We ran HSE06 on NaSr2Cd2Sb3 (Pnma) and found that its calculated bandgap is 0.73 eV.
We ran PBEsol on tetragonal RuNiCaGe$_{2}$ (I-4m2) and found that its compression modulus is 111 GPa.